rock-salt MgSe (space group Fm-3m), -1.5% uniaxial strain along [111]
functional: PET-OMAD-S (machine-learned potential)
energy difference ΔE with respect to the unstrained lattice: 1.434 meV per atom
uniaxial stress (+ tensile, − compressive): -1.501 GPa

MgPbSSe (space group P-6m2, No. 187), (0001) in-plane biaxial strain of +0.8%
functional: PET-MAD-S 1.6+D3(BJ) (machine-learned potential)
energy difference ΔE with respect to the unstrained lattice: 1.019 meV per atom
mean in-plane normal stress in the tension-positive convention: 0.876 GPa

alpha-tin monosulfide, -0.75% axial strain in the [010] direction
functional: LDA
remark: doubtful: it relaxed to a cell whose proportions differ from the given one's by over 8%
energy difference ΔE with respect to the unstrained lattice: 0.313 meV per atom
uniaxial stress (+ tensile, − compressive): -0.536 GPa

beryllium oxide (space group P42/mnm, No. 136), (100) in-plane biaxial strain of -1.2%
functional: PET-OMat-S+D3(BJ) (machine-learned potential)
energy difference ΔE with respect to the unstrained lattice: 2.461 meV per atom
mean in-plane normal stress in the tension-positive convention: -4.646 GPa

In4AlP4Sb (space group Imm2), +1.5% biaxial strain in the (001) plane
functional: GFN1-xTB (tight binding)
energy difference ΔE with respect to the unstrained lattice: 2.311 meV per atom
mean in-plane normal stress in the tension-positive convention: 0.956 GPa

chalcopyrite silver gallium selenide, strained +1.12% in shear between [001] and [110]
functional: PET-OMat-S+D3(BJ) (machine-learned potential)
energy difference ΔE with respect to the unstrained lattice: 0.188 meV per atom
τ: 0.216 GPa

stannite Cu2ZnSiTe4, -3% axial strain in the [110] direction
functional: PBEsol
energy difference ΔE with respect to the unstrained lattice: 5.691 meV per atom
uniaxial stress (+ tensile, − compressive): -2.153 GPa

Al6AsP5 (space group Cm), -2% uniaxial strain along [001]
functional: GFN1-xTB (tight binding)
energy difference ΔE with respect to the unstrained lattice: 2.643 meV per atom
uniaxial stress (+ tensile, − compressive): -1.960 GPa